Calculated properties

* InAs: r2SCAN density 5.53 g/cm³, energy above competing phases -309 meV/atom, cohesive energy 3.02 eV/atom; vs experimental value: density = 5.667 g/cm³ (cubic, 300 K), cohesive energy = 145 kcal/mol
* LiCo2Rh (space group C2/m): r2SCAN density 7.85 g/cm³, energy above competing phases 29 meV/atom, cohesive energy 4.18 eV/atom, states at Fermi level 0.71 per eV per atom
* Heusler Co2MnGe: r2SCAN density 8.87 g/cm³, energy above competing phases -44 meV/atom, cohesive energy 4.41 eV/atom, states at Fermi level 0.31 per eV per atom
* Ba5P3 (space group Pnma): r2SCAN+rVV10 density 4.63 g/cm³, energy above competing phases 21 meV/atom, cohesive energy 3.89 eV/atom, states at Fermi level 0.13 per eV per atom
* non-crystalline (Al2O3)0.575(SiO2)0.252(TiO2)0.173: r2SCAN+rVV10 (remark: a learned potential made the glass) density 3.06 g/cm³
* Cs2GaTaSe4S (space group C2): r2SCAN+rVV10 density 5.10 g/cm³, energy above competing phases 22 meV/atom, cohesive energy 4.17 eV/atom
* MgAl2O4 spinel (space group Fd-3m): r2SCAN density 3.58 g/cm³, energy above competing phases -41 meV/atom, cohesive energy 6.15 eV/atom; vs experimental value: density = 3.6 g/cm³, cohesive energy = 6.101 eV per atom
* Hf4Ge4Se3S (space group I4mm): r2SCAN density 9.536 g/cm³, mean distance to the nearest neighbour 2.715 Å, lattice constant a 5.219 Å, lattice constant c 16.28 Å, mean distance from Se to its 5 nearest neighbours 2.803 Å, mean distance from S to its 5 nearest neighbours 2.795 Å
* Ba5Zr2P3 (space group P2_1/c): r2SCAN density 3.90 g/cm³, energy above competing phases 58 meV/atom, cohesive energy 4.10 eV/atom, states at Fermi level 0.40 per eV per atom
* Ta2Ru3Sn2 (space group R3m): r2SCAN density 12.28 g/cm³, energy above competing phases -63 meV/atom, cohesive energy 6.26 eV/atom
* BaAgF6 (space group R-3m): r2SCAN density 5.04 g/cm³
* Laves phase U2Fe3Ge (space group P6_3/mmc): r2SCAN density 12.7 g/cm³
* LiGdS2 (space group R-3m): r2SCAN density 4.53 g/cm³, energy above competing phases -32 meV/atom, cohesive energy 4.95 eV/atom
* ScZn3 (space group P63/mmc): r2SCAN+rVV10 density 6.30 g/cm³, energy above competing phases 29 meV/atom, cohesive energy 2.64 eV/atom, states at Fermi level 0.41 per eV per atom
* orthorhombic Pt3Si: r2SCAN density 17.17 g/cm³, energy above competing phases 72 meV/atom, cohesive energy 5.96 eV/atom, states at Fermi level 0.23 per eV per atom; vs experimental value: density = 17.19 g/cm³ (β, CFe3 type)
* In2IrO5 (space group C2/c): r2SCAN density 8.75 g/cm³, energy above competing phases 118 meV/atom, cohesive energy 4.66 eV/atom, states at Fermi level 0.16 per eV per atom
* TiNbFe3Pt3 (space group Pmmm), 2/2 superlattice: PBEsol density 13.67 g/cm³, mean distance to the nearest neighbour 2.613 Å, lattice constant a 3.783 Å, lattice constant b 3.831 Å, lattice constant c 14.97 Å, mean distance from Nb to its 12 nearest neighbours 2.685 Å
* Sb2O3 (space group P-1): rVV10 density 4.817 g/cm³, mean distance to the nearest neighbour 2.006 Å, lattice constant a 5.581 Å, lattice constant b 7.751 Å, lattice constant c 9.308 Å, mean distance from the O site to its 2 nearest neighbours 2.025 Å; vs experimental value: Sb2O3 (phase not stated): density = 5.67 g/cm³ (powder, white pigment, printed as relative density)
* CeRhAuSi (space group Cmcm): r2SCAN density 9.83 g/cm³, energy above competing phases -15 meV/atom, cohesive energy 5.40 eV/atom, states at Fermi level 0.60 per eV per atom
* Kurrol's salt (NaPO3) (space group P2_1/c): r2SCAN+rVV10 density 2.68 g/cm³, energy above competing phases 12 meV/atom, cohesive energy 5.07 eV/atom; vs experimental value: density = 2.5 g/cm³ (Kurrol's salt, monoclinic, single crystal, pycnometry or flotation)
* Ge3Te4 (space group R-3m): r2SCAN+rVV10 density 6.34 g/cm³, energy above competing phases 29 meV/atom, cohesive energy 3.20 eV/atom, states at Fermi level 0.61 per eV per atom
* GaTeCl (space group Pnnm): r2SCAN+rVV10 density 4.49 g/cm³, energy above competing phases -53 meV/atom, cohesive energy 3.16 eV/atom; vs experimental value: GaTeCl (phase not stated): density = 4.17 g/cm³
* VBO4 (space group P21), no spin: r2SCAN density 2.49 g/cm³, cohesive energy 6.19 eV/atom
* Sc3MoN4 (space group P2/c): r2SCAN density 5.46 g/cm³, energy above competing phases -7 meV/atom, cohesive energy 6.39 eV/atom